{"compound": "Ti4ZnC2Sb", "space_group": "P-6m2", "method": "r2SCAN", "perceptual lightness L*": 75, "CIELAB a*": 5, "yellowness (b*)": 7, "CIELAB chroma C*": 9}
{"compound": "F₇PbSb", "space_group": "P1̄, no. 2", "method": "r2SCAN+rVV10", "energy above hull (E_hull) [meV per atom]": 0.0, "cohesive energy [eV atom⁻¹]": 3.96, "calculated density [g/cm^3]": 6.31, "ΔHf (incl. SOC) [eV atom⁻¹]": -2.566}
{"compound": "Be₂CuGaTe₄", "space_group": "I4̄, no. 82", "system": "temperature: 300", "method": "Boltzmann equation in r2SCAN+rVV10", "directionally averaged lattice thermal conductivity κL at 300 K from the r2SCAN phonon BTE [W m⁻¹ K⁻¹]": 18.83, "lattice contribution to the thermal conductivity along the least conducting axis at 300 K, calculated by solving the BTE with the r²SCAN functional [W m⁻¹ K⁻¹]": 17.61, "ratio of κL in the most conductive direction to that in the least conductive at 300 K (Boltzmann transport, r²SCAN)": 1.10, "mean relative spectral width of the phonon modes at 300 K from Boltzmann transport theory at the r²SCAN level [%]": 0.68, "off-diagonal fraction κOD/κL at 300 K (BTE, r2SCAN) [%]": 0.28}
{"compound": "ordered TlIn₀.₅Ga₀.₅Te₂", "space_group": "P4₂/mcm, no. 132", "method": "r2SCAN+rVV10", "E_f [eV atom⁻¹]": -0.46}
{"compound": "tetragonal NiSi₃P₄(102)/M-LiTa₃O₈(110) heterojunction", "method": "r2SCAN+rVV10 with HSE06 band edges", "hole barrier from NiSi₃P₄ into LiTa₃O₈ [eV]": 4.16, "electron barrier from LiTa₃O₈ into NiSi₃P₄ [eV]": 0.165}
{"compound": "Al₁₆In₁₅Sb₃₁SeTc", "space_group": "Cm, no. 8", "method": "r2SCAN+rVV10", "largest atomic magnetic moment [μB]": 3.11, "magnetic polarization J [T]": 0.00, "ferromagnetic stabilization energy relative to the lowest competing magnetic order [meV per magnetic atom]": -8}
{"compound": "LaNiO₃", "space_group": "R3̄c, no. 167", "method": "r2SCAN+U", "plasma energy ħω_p [eV]": 2.53, "√⟨v_F²⟩ [×10⁵ m/s]": 4.57, "figure of merit ρ0λ [×10⁻¹⁶ Ω m²]": 38.5, "minimum unscreened plasma frequency [eV]": 2.52, "largest principal plasma frequency [eV]": 2.54, "product of bulk resistivity and mean free path (ρ0λ) along the optimal axis [×10⁻¹⁶ Ω m²]": 38.5}
{"compound": "Cl₄LiPd", "space_group": "P1̄, no. 2", "method": "r2SCAN+rVV10", "me* at 7° from [11̄0] [m_0]": 1.7, "me* at 25° from [110] [m_0]": 3.7, "electron mass 7° off the ab-plane normal [m_0]": 18}